First-principles data

| crystal | symmetry | functional | remark | enthalpy of mixing ΔH_mix from the Cmcm end members Pt3Ge2 and Pt3Si2 [meV atom⁻¹] |
|---|---|---|---|---|
| Pt3SiGe | #63 | WC | doubtful: it includes the strain energy of another functional's geometry | -13.43 |